Computed values

Formula	Symmetry	Functional	Remark	Result
Hf2NiO6	#14	r²SCAN+U	-	volume of the unit cell 189.5 Å³; number of atoms in the cell 18
scheelite-type barium molybdate(VI)	-	optB86b-vdW	-	volume of the unit cell 397.5 Å³; number of formula units Z 4
Cs6GaSb3	#11	HSE06+D3	-	volume of the unit cell 821.4 Å³; number of formula units Z 2
rhombohedral lanthanum gallium oxide	-	MACE-MPA-0 (machine-learned potential)	-	volume of the unit cell (hexagonal axes, Z = 6) 363.9 Å³
dihafnium nitride	#136	r²SCAN+SOC	-	volume of the unit cell 91.95 Å³; number of formula units Z 2
Ni2Th7O12	P-3m1	r²SCANh	-	volume of the unit cell 635.5 Å³; number of formula units Z 2; volume per atom 15.13 Å³
AgNiS3Ti	#11	DFT (r2SCAN)	-	volume of the unit cell (Z = 2) 215.5 Å³; volume per atom 17.96 Å³
Ni4Mn3Fe	I4/mmm	r²SCAN+rVV10	doubtful: it relaxed to a cell whose proportions differ from the given one's by over 8%	volume of the unit cell (16 atoms) 193.0 Å³; volume per atom 12.06 Å³
Ta3W	#123	OFR2	-	volume of the unit cell (Z = 1) 68.66 Å³
As4BaCaZn4	#65	DFT (r2SCAN)	-	volume of the unit cell (20 atoms) 438.9 Å³; volume per atom 21.94 Å³
AlMnNiPt	#119	DFT (r2SCAN)	-	volume of the unit cell (8 atoms) 107.0 Å³; volume per atom 13.38 Å³
Ca2SSn	#166	r²SCAN+rVV10	-	volume of the unit cell (hexagonal axes, 12 atoms) 321.0 Å³; volume per atom 26.75 Å³